First-principles data

crystal & space group & method & remark & result \\
\hline
orthorhombic NbC (niobium carbide) & Amm2, orthorhombic & GGA-PBEsol & doubtful: it relaxed to a cell whose proportions differ from the given one's by over 8% & cell volume (Z = 2) 45.34 Å³ \\
trigonal TaNb2N3 (tantalum niobium nitride) & P31m, trigonal & GGA-PBEsol & - & unit cell volume (12 atoms) 154.2 Å³ \\
monoclinic C6H21BN3P & Cc, monoclinic & HSE06+D3(BJ) & - & unit cell volume 1032 Å³; number of atoms in the cell 128 \\
tetragonal Ti2TaNi intermetallic & P4/mmm, tetragonal & r2SCAN+rVV10 & - & conventional cell volume (Z = 1) 61.42 Å³ \\
monoclinic Pt2Pd3Zn2 intermetallic & C2/m, monoclinic & r2SCAN meta-GGA & - & cell volume V 203.8 Å³; number of atoms in the cell 14 \\
cubic CeIr2 intermetallic & Fd-3m, cubic & B3LYP & - & cell volume (24 atoms) 467.5 Å³; volume per atom 19.48 Å³ \\
tetragonal Bi2O2Se & I4/mmm, tetragonal & PET-OMAD-S (machine-learned potential) & - & cell volume V (Z = 2) 181.9 Å³ \\
triclinic Mo31NO47Si & P1, triclinic & r2SCAN+U & - & conventional cell volume (Z = 1) 950.4 Å³ \\
trigonal Cd5MgS5Se & P3m1, trigonal & r2SCAN meta-GGA & - & volume of the conventional unit cell 306.3 Å³; number of atoms in the cell 12 \\
trigonal RbLiZrF6 (rubidium lithium zirconium fluoride) & P312, trigonal & GGA-PBEsol & - & unit cell volume 154.7 Å³; number of formula units Z 1 \\
Na3SCl & R3c & r2SCAN+rVV10 & - & cell volume V (hexagonal axes, 30 atoms) 754.2 Å³; volume per atom 25.14 Å³ \\
tetragonal BrLiO2 & P42/ncm, tetragonal & SevenNet-l3i5+D3(BJ) (machine-learned potential) & - & cell volume V 223.5 Å³; number of atoms in the cell 16; volume per atom 13.97 Å³ \\
hexagonal CoRu7 intermetallic & P-6m2, hexagonal & r2SCAN meta-GGA & - & unit cell volume 105.4 Å³; number of atoms in the cell 8 \\
trigonal ZrCo2P2 (zirconium cobalt phosphide) & P-3m1, trigonal & SevenNet-l3i5 (machine-learned potential) & - & unit-cell volume 70.24 Å³; number of formula units Z 1 \\
MgGaAlTe4 & I-4 & r2SCAN+rVV10 & - & unit cell volume (Z = 2) 448.1 Å³ \\
anti-ReO3 Cu3N & - & r2SCANh & - & volume of the unit cell (4 atoms) 54.52 Å³ \\